First-principles data

RbNaThBr6 (P-31c) by r2SCAN with spin–orbit coupling → r2SCAN-calculated gap including spin-orbit effects 4.38 eV
C16H12N2O6Zn (P-1) by r2SCAN with spin–orbit coupling → r2SCAN-calculated gap including spin-orbit effects 2.92 eV
orthorhombic iodyl disulfate (S2I2O11) (Pna21) by r2SCAN with spin–orbit coupling → r2SCAN-calculated gap including spin-orbit effects 3.31 eV
tetragonal Ca11(CN2)2N6 (P42/mnm) by r2SCAN with spin–orbit coupling → r2SCAN-calculated gap including spin-orbit effects 1.14 eV
BaP4O11 (P21/c) by r2SCAN with spin–orbit coupling → r2SCAN-calculated gap including spin-orbit effects 6.10 eV
chalcopyrite CuBSe2 by r2SCAN with spin–orbit coupling → r2SCAN-calculated gap including spin-orbit effects 1.68 eV
K2CdPt2O6 (C2/m) by r2SCAN with spin–orbit coupling → r2SCAN-calculated gap including spin-orbit effects 1.88 eV
monoclinic AgIBr2 (C2/m) by r2SCAN with spin–orbit coupling → r2SCAN-calculated gap including spin-orbit effects 0.60 eV
orthorhombic SrGaF5 (P212121) by r2SCAN with spin–orbit coupling → r2SCAN-calculated gap including spin-orbit effects 6.93 eV
triclinic C5H7N3OS2 (P-1) by r2SCAN with spin–orbit coupling → r2SCAN-calculated gap including spin-orbit effects 2.94 eV
triclinic BaAu2F12 (P1) by r2SCAN with spin–orbit coupling → r2SCAN-calculated gap including spin-orbit effects 2.41 eV
rhombohedral KRaY(BO3)2 (R3m) by r2SCAN with spin–orbit coupling → r2SCAN-calculated gap including spin-orbit effects 4.56 eV
monoclinic Nb2O2(Se2O5)(SeO3)2 (Pc) by r2SCAN with spin–orbit coupling → r2SCAN-calculated gap including spin-orbit effects 2.81 eV
monoclinic Tl3Pb2PaS6 (C2/m) by r2SCAN with spin–orbit coupling → r2SCAN-calculated gap including spin-orbit effects 1.73 eV
monoclinic Sr6Bi2SbN (P21/c) by r2SCAN with spin–orbit coupling → r2SCAN-calculated gap including spin-orbit effects 0.68 eV
triclinic C13H8BrI2NO (P-1) by r2SCAN with spin–orbit coupling → r2SCAN-calculated gap including spin-orbit effects 2.07 eV